Computed values

[r²SCANh] Ag11Hg6InGe6S24 (space group P1): volume of the unit cell = 1121 Å³, number of atoms in the cell = 48
[DFT (r2SCAN)] ScTa(PO4)2(SO4) (space group Cc): volume of the conventional unit cell = 990.1 Å³, number of atoms in the cell = 68
[hybrid DFT (HSE06)] Sr2Ni3Pd3Sn (space group P1): volume of the unit cell = 167.3 Å³, number of formula units Z = 1, volume per atom = 18.59 Å³
[DFT-PBEsol] AgAlO2 (space group I-42d): cell volume V (16 atoms) = 201.0 Å³
[DFT-PBE] Lu4Co3Al16 (space group P4/mmm): volume of the unit cell = 394.4 Å³, number of atoms in the cell = 23
[DFT (r2SCAN)] CdBeTe2 (space group P-4m2): unit cell volume = 114.0 Å³, number of formula units Z = 1
[r²SCAN+rVV10] Rb2MoO2S2 (space group C2/c): unit cell volume = 687.1 Å³, number of atoms in the cell = 28
[hybrid DFT (HSE06)] SrCuBr4 (space group I4/mcm): unit cell volume = 721.9 Å³, number of atoms in the cell = 24, volume per atom = 30.08 Å³
[DFT (r2SCAN)] Hf5Co2In4 (space group Pbam): unit cell volume (22 atoms) = 422.4 Å³
[DFT-PBEsol] Li3Sc3Nb2C4 (space group P-3m1): unit cell volume = 184.2 Å³, number of atoms in the cell = 12
[DFT (r2SCAN)] HfMoCSi (space group R3m): cell volume (hexagonal axes, Z = 3) = 170.7 Å³, volume per atom = 14.23 Å³
[r²SCAN+rVV10] SrSc2S4 (space group Pnma): cell volume (Z = 4) = 600.9 Å³
[DFT-PBE] Pb2CGe (space group P-4m2): volume of the unit cell = 103.2 Å³, number of formula units Z = 1, volume per atom = 25.79 Å³
[DFT-PBE] PbGa2O4 (space group Cc): conventional cell volume = 447.0 Å³, number of atoms in the cell = 28
[DFT-PBEsol] Li7Mg2Ga7O16 (space group P2/m): unit cell volume (Z = 1) = 284.2 Å³, volume per atom = 8.880 Å³
[DFT (r2SCAN)] LaSeF (space group P63/mmc): cell volume V = 127.4 Å³, number of atoms in the cell = 6, volume per atom = 21.23 Å³
[DFT-PBEsol] L12 TaRh3 (space group Pm-3m): cell volume V = 56.90 Å³, number of atoms in the cell = 4
[PBE+D3(BJ)] NbMoS2Se2 (space group P-6m2): cell volume V = 114.8 Å³, number of formula units Z = 1
[DFT-PBEsol] Y3ScAl4Ge4 (space group Cm): unit cell volume (Z = 2) = 463.0 Å³
[r²SCAN+rVV10] Li2InSbBr6 (space group R-3): cell volume V (hexagonal axes, Z = 3) = 942.9 Å³
[PET-MAD-S 1.6 (machine-learned potential)] Au3Bi (space group Pmmn) (remark: doubtful: it relaxed to a cell whose proportions differ from the given one's by over 8%): unit-cell volume (Z = 2) = 169.0 Å³
[DFT-PBEsol] Sc2InAlN4 (space group R-3m): cell volume (hexagonal axes) = 259.1 Å³, number of atoms in the cell = 24
[revPBE] AgCu2Ti (space group F-43m): unit cell volume (16 atoms) = 239.7 Å³, volume per atom = 14.98 Å³
[DFT (r2SCAN)] anti-Ruddlesden-Popper Ca4Sb2O (space group I4/mmm): unit cell volume = 357.5 Å³, number of formula units Z = 2
[r²SCAN+rVV10] BiCuVO6 (space group P21/m): unit cell volume = 228.8 Å³, number of atoms in the cell = 18
[DFT (r2SCAN)] Cd3UO6 (space group P21/c): cell volume V = 271.4 Å³, number of formula units Z = 2, volume per atom = 13.57 Å³
[DFT (r2SCAN)] CoIr3Ga2Al2 (space group Pn-3m): conventional cell volume (Z = 2) = 212.0 Å³
[CHGNet 0.3.0 (machine-learned potential)] TiV4Mo (space group F-43m): unit-cell volume = 346.4 Å³, number of atoms in the cell = 24
[hybrid DFT (HSE06)] LaTaAs (space group P4/nmm): volume of the conventional unit cell (6 atoms) = 136.6 Å³
[DFT-PBEsol] K2NiF6 (space group Fm-3m): cell volume = 524.8 Å³, number of formula units Z = 4, volume per atom = 14.58 Å³
[DFT (LDA)] La2AlIn3Te6 (space group Cm): volume of the conventional unit cell = 770.7 Å³, number of formula units Z = 2
[optB86b-vdW] B2NP (space group P-4m2): volume of the conventional unit cell (4 atoms) = 34.97 Å³, volume per atom = 8.742 Å³